Computed values

compound, space group, theory, incompressibility [GPa]
GaTe4V2, #12, r²SCAN+rVV10, 46